Within r2SCAN, CsMn3CdAs3 (P2221) is found to have a net spin moment of 0.0 μ_B/atom.
Within r2SCAN+rVV10, Ni8PbBi (Cm) (remark: the magnetic order is undecided) is found to have a net spin moment of 0.5 μ_B/atom.